First-principles data

## rhombohedral Rb₃Ag₃P₂ (#166)
r²SCAN results
volume of the conventional unit cell (hexagonal axes): 689.8 Å³
number of formula units Z: 3

## hexagonal ZrNi₂Cd₃ (#191)
PBEsol results
cell volume V: 103.6 Å³
number of formula units Z: 1

## hexagonal WMoSe₄ (#187)
rev-vdW-DF2 results
unit-cell volume: 123.3 Å³
number of formula units Z: 1

## tetragonal NaLiMgSe₂ (#119)
r²SCAN results
unit cell volume: 231.6 Å³
number of formula units Z: 2

## beta-MnS (F-43m)
r2SCAN+rVV10 results
volume of the unit cell (8 atoms): 167.7 Å³
volume per atom: 20.96 Å³

## NbWO5 (I4mm)
r²SCAN results
unit cell volume (Z = 2): 256.3 Å³
volume per atom: 18.31 Å³

## InSb (indium antimonide)
PBEsol results
cell volume V: 277.1 Å³
number of atoms in the cell: 8

## monoclinic ZnAsS₃ (#12)
r2SCAN+rVV10+SOC results
volume of the conventional unit cell: 415.4 Å³
number of formula units Z: 4
volume per atom: 20.77 Å³

## orthorhombic La₄Pt₂Pd₂AsP₃ (#44)
r²SCAN results
cell volume V: 516.2 Å³
number of formula units Z: 2

## HgIn2Te2 (P21/m)
r2SCAN+rVV10 results
conventional cell volume (10 atoms): 301.5 Å³

## defect chalcopyrite cadmium gallium selenide (#82)
LDA results
cell volume V (Z = 2): 343.8 Å³

## tetragonal AgTe₂Se (#139)
revPBE+D3(BJ) results
unit-cell volume (Z = 2): 199.0 Å³
volume per atom: 24.87 Å³

## orthorhombic VSe₂ (vanadium diselenide) (#61)
PBEsol results
volume of the unit cell: 433.2 Å³
number of formula units Z: 8

## triclinic GaSeTe (#1)
PBEsol results
unit cell volume (6 atoms): 158.2 Å³
volume per atom: 26.37 Å³

## orthorhombic Ta₂ON₂ (#44)
r²SCAN results
volume of the conventional unit cell: 227.8 Å³
number of formula units Z: 4

## InTaN2O (C2/m)
PBEsol results
unit-cell volume: 242.2 Å³
number of formula units Z: 4

## rhombohedral NaAlSnPbO₆ (#146)
r²SCAN results
volume of the unit cell (hexagonal axes, Z = 3): 352.5 Å³
volume per atom: 11.75 Å³

## tetragonal LaCoGeN (#129)
r²SCAN results
volume of the unit cell (8 atoms): 126.9 Å³
volume per atom: 15.86 Å³

## orthorhombic BaNb₂Ni (#38)
r²SCAN results
volume of the unit cell: 4568 Å³
number of atoms in the cell: 152

## LiBaSrAlO4 (Cmc21)
PBE results
unit cell volume (Z = 4): 474.2 Å³

## monoclinic PdNi₃GeSi₃ (#6)
PBEsol results
unit cell volume: 102.8 Å³
number of formula units Z: 1
volume per atom: 12.84 Å³

## Ca3Cu2Ga9 (Immm)
r²SCAN results
unit cell volume: 507.4 Å³
number of atoms in the cell: 28
volume per atom: 18.12 Å³

## tetragonal ordered ZnSe₀.₂Te₀.₈ (#82)
WC results
unit cell volume (20 atoms): 550.6 Å³

## tetragonal LiCuZnGeS₄ (#82)
HSE06+D3 results
volume of the conventional unit cell (Z = 2): 294.4 Å³

## orthorhombic CsGaTe₂ (#71)
r²SCAN results
unit cell volume: 696.2 Å³
number of formula units Z: 4

## In2PAs (Pmn21)
PBEsol results
unit cell volume (16 atoms): 428.3 Å³
volume per atom: 26.77 Å³

## orthorhombic Mo₂Nb₂CN₃ (#25)
PET-OMat-S (machine-learned potential) results
unit-cell volume: 85.48 Å³
number of atoms in the cell: 8

## Y3CuAs2O2 (C2/m)
r2SCAN+rVV10 results
unit cell volume: 588.2 Å³
number of atoms in the cell: 32
volume per atom: 18.38 Å³

## L12 NbRu₃ (#221)
r2SCAN+rVV10 results
cell volume V (4 atoms): 58.18 Å³

## trigonal YHf₂N₃ (#164)
LDA results
volume of the unit cell: 71.71 Å³
number of formula units Z: 1

## hexagonal Ni₃ZnSi₂ (#191)
LDA results
cell volume V: 74.70 Å³
number of formula units Z: 1
volume per atom: 12.45 Å³

## cubic perovskite calcium stannate (#221)
PET-OMAD-S (machine-learned potential) results
unit cell volume: 64.94 Å³
number of formula units Z: 1